DFT results

According to DFT (PBEsol), Ag3SbS2Te2 (space group C2) has a cell volume V (Z = 2) of 431.0 Å³.
At the hybrid DFT (HSE06) level, BeCuGaS3 (space group Cm) shows a cell volume V of 207.4 Å³ and a number of formula units Z of 2.
According to DFT (r2SCAN), CuSc3As2Te2 (space group P-4m2) has a cell volume V (Z = 1) of 233.9 Å³.
According to DFT (PBEsol), Ca7Si16O39 (space group R3) has a cell volume V (hexagonal axes, Z = 3) of 2911 Å³.
At the DFT (r2SCAN) level, Cr5Ge (space group C2/c) shows a cell volume V (Z = 4) of 325.0 Å³.
According to DFT (r2SCAN), ZnBe3Te4 (space group P-43m) has a cell volume V of 192.8 Å³ and a number of atoms in the cell of 8.
According to PET-OMat-S (machine-learned potential), LaCoGe (space group P4/nmm) (remark: doubtful: it relaxed to a cell whose proportions differ from the given one's by over 8%) has a cell volume V (Z = 2) of 126.2 Å³ and a volume per atom of 21.03 Å³.
According to DFT (r2SCAN), AlTi7N8 (space group Fm-3m) has a cell volume V (64 atoms) of 598.4 Å³.
According to DFT (r2SCAN), AlSiCN (space group Pmc21) has a cell volume V of 83.12 Å³, a number of atoms in the cell of 8 and a volume per atom of 10.39 Å³.
According to SCAN, InB2 (space group P6/mmm) has a cell volume V of 34.48 Å³ and a number of atoms in the cell of 3.
At the DFT (r2SCAN) level, K3LiBe2H8 (space group P-3m1) shows a cell volume V of 176.8 Å³, a number of formula units Z of 1 and a volume per atom of 12.63 Å³.
At the r2SCANh level, Y8Al16PN23 (space group Pm) shows a cell volume V (Z = 1) of 608.6 Å³ and a volume per atom of 12.68 Å³.
At the DFT (r2SCAN) level, MgGa2SnN4 (space group Pmn21) shows a cell volume V of 201.1 Å³ and a number of atoms in the cell of 16.
According to hybrid DFT (HSE06), LiBaLaWO6 (space group P21) has a cell volume V (Z = 2) of 265.4 Å³.
At the r2SCAN+rVV10 level, RbLaHf2O6 (space group P4/mmm) shows a cell volume V of 138.8 Å³ and a number of formula units Z of 1.
At the DFT (r2SCAN) level, CaPtF6 (space group R-3) shows a cell volume V (hexagonal axes) of 351.4 Å³ and a number of formula units Z of 3.
According to r2SCAN+D3(BJ), Na2LiSc6Nb3N12 (space group Fmm2) has a cell volume V of 1072 Å³, a number of formula units Z of 4 and a volume per atom of 11.16 Å³.
At the WC level, RbKAg2Te2 (space group P-3m1) shows a cell volume V of 194.0 Å³ and a number of atoms in the cell of 6.
According to SCAN, TiIrCoAl (space group F-43m) has a cell volume V (16 atoms) of 211.9 Å³.
At the r2SCAN+D3(BJ)-ATM level, Cu2Ga2Se3S (space group C2) shows a cell volume V of 331.3 Å³, a number of atoms in the cell of 16 and a volume per atom of 20.71 Å³.
According to DFT (r2SCAN), Sr2Pd3CuSi2 (space group P3m1) has a cell volume V (Z = 1) of 166.6 Å³.
According to DFT (PBEsol), ScHfAu2 (space group Fm-3m) has a cell volume V of 302.8 Å³ and a number of atoms in the cell of 16.
At the DFT (LDA) level, Sc2WMo (space group P4mm) shows a cell volume V (4 atoms) of 73.60 Å³.
According to DFT (LDA), cubic perovskite BaTiO3 has a cell volume V (Z = 1) of 61.72 Å³.
According to DFT (PBEsol), β-MoB (space group Cmcm) has a cell volume V of 81.31 Å³, a number of atoms in the cell of 8 and a volume per atom of 10.16 Å³.
According to BEEF-vdW, Na2CuBr4 (space group Cmmm) has a cell volume V (14 atoms) of 406.6 Å³ and a volume per atom of 29.04 Å³.
At the PET-OMat-S+D3(BJ) (machine-learned potential) level, InGa5P6 (space group P3m1) shows a cell volume V of 252.9 Å³ and a number of formula units Z of 1.
According to DFT (r2SCAN), Hf3VC4 (space group I4/mmm) has a cell volume V of 186.5 Å³ and a number of formula units Z of 2.
At the HSE06+D3 level, SbNS2Cl6 (space group Immm) shows a cell volume V of 546.5 Å³ and a number of atoms in the cell of 20.
According to DFT (LDA), Al3P2As (space group P3m1) has a cell volume V (Z = 1) of 125.0 Å³.
According to r2SCAN+D4, orthorhombic GeS (space group Pnma) has a cell volume V (Z = 4) of 167.8 Å³.
According to MACE-MPA-0+D3(BJ) (machine-learned potential), Sc2O3 (space group C2/m) has a cell volume V (20 atoms) of 241.9 Å³.